- Be2SnGeP4 in I-4, No. 82, aluminum on the tin site, in the growth that favours it most: r²SCAN with HSE06 band edges defect formation energy of the 0 charge state for EF at the valence band edge 0.81 eV, defect formation energy of the -1 charge state for EF at the valence band edge 0.85 eV
- Pb6B10O21 in P-1, No. 2, missing oxygen atom, site 2i at 0.35 0.42 0.2, in the growth that favours it most: r²SCAN with HSE06 band edges (remark: further charges may be stable) defect formation energy of the +2 charge state for EF at the valence band edge -2.81 eV, defect formation energy of the 0 charge state for EF at the valence band edge 3.30 eV
- CdSbS2Cl in Pnma, No. 62, cadmium-on-antimony antisite, in the growth that favours it most: r²SCAN with HSE06 band edges (remark: further charges may be stable) defect formation energy of the -1 charge state for EF at the valence band edge 1.75 eV
- clinoenstatite (MgSiO3), fluorine on the oxygen site, site 4e at 0.39 0.22 0.51, in the growth that favours it most: r²SCAN with HSE06 band edges defect formation energy of the +1 charge state for EF at the valence band edge -1.83 eV, defect formation energy of the 0 charge state for EF at the valence band edge 3.49 eV, defect formation energy of the -1 charge state for EF at the valence band edge 7.56 eV
- ZrTiO4 (zirconium titanium oxide) in P2/c, No. 13, aluminum on the titanium site, in the growth that favours it most: r²SCAN with HSE06 band edges defect formation energy of the 0 charge state for EF at the valence band edge 1.83 eV, defect formation energy of the -1 charge state for EF at the valence band edge 2.83 eV
- β-Ga2O3 in C2/m, No. 12, nitrogen on the oxygen site, site 4i at 0.5 0 0.76, in the growth that favours it most: r²SCAN with HSE06 band edges defect formation energy of the +1 charge state for EF at the valence band edge 0.61 eV, defect formation energy of the 0 charge state for EF at the valence band edge 1.99 eV, defect formation energy of the -1 charge state for EF at the valence band edge 5.01 eV
- CaGeO3 in I41/a, interstitial Ca, in the growth that favours it most: r²SCAN with HSE06 band edges defect formation energy of the 0 charge state for EF at the valence band edge 6.28 eV
- Ba4Nb2O9 (barium niobium oxide) in P63/m, No. 176, missing oxygen atom, site 12i at 0.11 0.36 0.61, in the growth that favours it most: r²SCAN with HSE06 band edges (remark: further charges may be stable) defect formation energy of the +2 charge state for EF at the valence band edge -6.29 eV, defect formation energy of the +1 charge state for EF at the valence band edge -2.68 eV, defect formation energy of the 0 charge state for EF at the valence band edge 0.91 eV, defect formation energy of the -1 charge state for EF at the valence band edge 5.33 eV, defect formation energy of the -2 charge state for EF at the valence band edge 10.66 eV
- ScAl3N4 in Cm, Al on N's site, site 2a at 0.3 0 0.29, in the growth that favours it most: r²SCAN with HSE06 band edges defect formation energy of the +1 charge state for EF at the valence band edge 3.06 eV, defect formation energy of the 0 charge state for EF at the valence band edge 5.98 eV, defect formation energy of the -1 charge state for EF at the valence band edge 9.41 eV
- Pb2O3 (lead oxide) in P21/c, No. 14, missing oxygen atom, site 4e at 0.37 0.13 0.76, in equilibrium with the phases into which the crystal would decompose: r²SCAN with HSE06 band edges (remark: further charges may be stable) defect formation energy of the 0 charge state for EF at the valence band edge 1.20 eV, defect formation energy of the -2 charge state for EF at the valence band edge 4.85 eV
- orthorhombic SrSnO3 in Pnma, No. 62, missing tin atom, in the growth that favours it most: r²SCAN with HSE06 band edges defect formation energy of the +2 charge state for EF at the valence band edge 4.16 eV, defect formation energy of the 0 charge state for EF at the valence band edge 6.72 eV, defect formation energy of the -3 charge state for EF at the valence band edge 12.02 eV, defect formation energy of the -4 charge state for EF at the valence band edge 14.15 eV
- Ca4GeN4 in P21/c, Ge vacancy, in the growth that favours it most: r²SCAN with HSE06 band edges defect formation energy of the +4 charge state for EF at the valence band edge -0.47 eV, defect formation energy of the +3 charge state for EF at the valence band edge 0.14 eV, defect formation energy of the +2 charge state for EF at the valence band edge 1.03 eV, defect formation energy of the +1 charge state for EF at the valence band edge 2.51 eV, defect formation energy of the -1 charge state for EF at the valence band edge 5.96 eV, defect formation energy of the -2 charge state for EF at the valence band edge 8.24 eV
- TiS2 (titanium sulfide) in R-3m, No. 166, hydrogen at an interstitial site, in the growth that favours it most: r²SCAN+rVV10 with HSE06 band edges defect formation energy of the +1 charge state for EF at the valence band edge 0.38 eV, defect formation energy of the 0 charge state for EF at the valence band edge 1.03 eV
- KTP-type KSnO(PO4), tin-on-potassium antisite, site 4a at 0.13 0.78 0.26, in the growth that favours it most: r²SCAN with HSE06 band edges (remark: further charges may be stable) defect formation energy of the +3 charge state for EF at the valence band edge -3.44 eV, defect formation energy of the +2 charge state for EF at the valence band edge -3.39 eV, defect formation energy of the +1 charge state for EF at the valence band edge -2.67 eV
- chalcopyrite CuGaTe2, tellurium interstitial, in the growth that favours it most: r²SCAN+rVV10 with HSE06 band edges defect formation energy of the +2 charge state for EF at the valence band edge 2.76 eV, defect formation energy of the +1 charge state for EF at the valence band edge 2.52 eV, defect formation energy of the 0 charge state for EF at the valence band edge 2.77 eV, defect formation energy of the -2 charge state for EF at the valence band edge 5.30 eV
- wurtz-stannite Cu2CdSiSe4, lithium on the cadmium site, in the growth that favours it most: r²SCAN with HSE06 band edges defect formation energy of the 0 charge state for EF at the valence band edge 0.71 eV, defect formation energy of the -1 charge state for EF at the valence band edge 0.78 eV
- GaAlP2 (gallium aluminum phosphide) in P-4m2, No. 115, missing aluminum atom, in the growth that favours it most: r²SCAN with HSE06 band edges (remark: further charges may be stable) defect formation energy of the -3 charge state for EF at the valence band edge 7.56 eV
- 6H-ZnS, chlorine on the sulfur site, site 2a at 0 0 0.13, in the growth that favours it most: r²SCAN with HSE06 band edges (remark: further charges may be stable) defect formation energy of the +1 charge state for EF at the valence band edge -1.44 eV, defect formation energy of the -1 charge state for EF at the valence band edge 5.14 eV
- CuAlSeS in I212121, No. 24, nitrogen on the sulfur site, in the growth that favours it most: r²SCAN with HSE06 band edges (remark: further charges may be stable) defect formation energy of the 0 charge state for EF at the valence band edge 2.04 eV, defect formation energy of the -1 charge state for EF at the valence band edge 2.74 eV
- Ag2SiSe3 in P21/c, No. 14, missing selenium atom, site 4e at 0.04 0.75 0.85, in the growth that favours it most: r²SCAN with HSE06 band edges (remark: further charges may be stable) defect formation energy of the +2 charge state for EF at the valence band edge 1.04 eV, defect formation energy of the +1 charge state for EF at the valence band edge 1.46 eV, defect formation energy of the 0 charge state for EF at the valence band edge 1.38 eV
- WO3 in P-421m, O vacancy, site 4e at 0.24 0.74 0.51, in the growth that favours it most: r²SCAN with HSE06 band edges (remark: further charges may be stable; The perfect crystal gains by a distortion that a defect or a carrier set off in another calculation, so it is probably unstable at 0 K, and these numbers are for the undistorted form) defect formation energy of the +2 charge state for EF at the valence band edge -3.44 eV
- Si2Se3S in Cm, No. 8, hydrogen at an interstitial site, in the growth that favours it most: r²SCAN+rVV10 with HSE06 band edges defect formation energy of the +1 charge state for EF at the valence band edge 0.47 eV, defect formation energy of the -1 charge state for EF at the valence band edge 3.88 eV
- Mg3TeO6 in R3, No. 146, hydrogen at an interstitial site, in the growth that favours it most: r²SCAN with HSE06 band edges defect formation energy of the +1 charge state for EF at the valence band edge -2.06 eV, defect formation energy of the 0 charge state for EF at the valence band edge 2.09 eV, defect formation energy of the -1 charge state for EF at the valence band edge 6.33 eV
- 2H-MoS2, sulfur interstitial, in the growth that favours it most: r²SCAN+rVV10 with HSE06 band edges (remark: further charges may be stable) defect formation energy of the 0 charge state for EF at the valence band edge 3.03 eV, defect formation energy of the -1 charge state for EF at the valence band edge 5.09 eV, defect formation energy of the -2 charge state for EF at the valence band edge 6.33 eV